Computed values

Compound	Space group	System	Theory	Work function [eV]
orthorhombic Sb1 Se4 Sn2 (100) surface	Fdd2, no. 43	10.4 Å thick	rMS-RPBEl	5.02
RuIr2	P-3m1	(10-10) surface, ending in half a plane of Ru over Ir	DFT-r2SCAN	4.99
ErCu2Si2	I4/mmm	(103) surface, ending in Cu over Si	DFT-r2SCAN	4.27
orthorhombic Li3 Sn5 Sr2 (130) surface	Ibam, no. 72	-	DFT-r2SCAN	3.01
hexagonal Cu2 La1 Mg1 (10-10) surface	P6₃/mmc, no. 194	outermost layer 2 Mg, subsurface LaCu₂	DFT-r2SCAN	3.37
orthorhombic Se2 Si1 Y3 (150) surface	Immm, no. 71	-	DFT-r2SCAN	2.97
rhombohedral Al4 Pt2 Ti1 (10-11) surface	R-3m, no. 166	10.9 Å thick	DFT-HSE06	4.41
orthorhombic Ba7 Se5 Te1 (010) surface	Cmcm, no. 63	outermost layer Te, subsurface 2 Se and 2 Ba	r²SCAN+rVV10	4.09
WMo3	Fm-3m	(111) surface, ending in Mo over W	DFT-r2SCAN	4.11
tetragonal In3 Rh4 Sc1 (100) surface	I4/mmm, no. 139	outermost layer In3 Rh4 Sc1, subsurface In3 Rh4 Sc1	DFT-r2SCAN	4.54
tetragonal Cu3 Hf1 Ti1 (100) surface	P4/nmm, no. 129	7.9 Å thick	DFT-r2SCAN	3.80
monoclinic Au2 Ca5 (100) surface	C2/c, no. 15	-	r²SCAN+rVV10	2.74